DFT results

Compound	Symmetry	Functional	Result
SrPd2GaSb	P4/nmm	r2SCAN meta-GGA	mean Bader charge (Sr) 1.42 e; mean Bader charge (Pd) -0.75 e; mean Bader charge (Ga) 0.24 e; mean Bader charge (Sb) -0.15 e
InSb2Se	Cm	r²SCAN+rVV10	mean Bader charge (In) 0.71 e; mean Bader charge (Sb) 0.05 e; mean Bader charge (Se) -0.81 e
La2RhIn	Cmcm	r2SCAN meta-GGA	mean Bader charge (La) 1.26 e; mean Bader charge (Rh) -1.68 e; mean Bader charge (In) -0.84 e
ScTiTaO6	P42nm	r2SCAN meta-GGA	mean Bader charge (Sc) 2.14 e; mean Bader charge (Ti) 2.39 e; mean Bader charge (Ta) 3.05 e; mean Bader charge (O) -1.26 e
C8H20S2Si2	P-1	r²SCAN+rVV10	mean Bader charge (Si) 2.91 e; mean Bader charge (C) -0.81 e; mean Bader charge (H) 0.04 e; mean Bader charge (S) -0.03 e
TlCu2SnCl8	P-1	r²SCAN+U+rVV10	mean Bader charge (Tl) 0.80 e; mean Bader charge (Cu) 0.83 e; mean Bader charge (Sn) 2.12 e; mean Bader charge (Cl) -0.57 e
KZnAsSe3	P21/m	r²SCAN+rVV10	mean Bader charge (K) 0.82 e; mean Bader charge (Zn) 0.77 e; mean Bader charge (As) 0.68 e; mean Bader charge (Se) -0.76 e
PtP4F12	I-43m	r²SCAN+rVV10	mean Bader charge (Pt) -0.49 e; mean Bader charge (P) 2.58 e; mean Bader charge (F) -0.82 e